First-principles data

ScIn2 [Cmmm], (151) surface; r2SCAN; surface formation energy: 0.97 J/m²
Zn4AuAg3La2 [P-4m2, tetragonal]; r2SCAN; intensity reflection coefficient at 450 nm: 63 %; intensity reflection coefficient at 550 nm: 69 %; intensity reflection coefficient at 633 nm: 66 %; intensity reflection coefficient at 650 nm: 67 %